In2AsSb [R3m] by PBEsol => cell volume (hexagonal axes, 24 atoms) 753.8 Å³
Ag2CdZrO4 [I-4] by PBEsol => cell volume (Z = 2) 257.0 Å³
Ca2SrSb2 [P-3m1] by PET-OMAD-S (machine-learned potential) => cell volume 174.4 Å³, number of atoms in the cell 5
Sc2Ga3N5 [Imm2] by MACE-MPA-0 (machine-learned potential) => cell volume (20 atoms) 256.5 Å³